Simulation summary

When Sc on Ge's site in GeSe2 [Fdd2] is calculated with r2SCAN+rVV10, against HSE06's band edges, the acceptor charge transition level referenced to the VBM is 0.81 eV, the distance of the deepest charge transition level from the closer band edge is 0.81 eV, the defect luminescence band maximum is 1.29 eV and the classical barrier for nonradiative carrier capture is 1.10 eV. We ran r2SCAN, against HSE06's band edges on a Li-for-Zn substitution in Zn$_{2}$SnO$_{4}$ [P4$_{1}$22, No. 91] and found that its acceptor charge transition level referenced to the VBM is 0.88 eV and its distance of the deepest charge transition level from the closer band edge is 0.88 eV.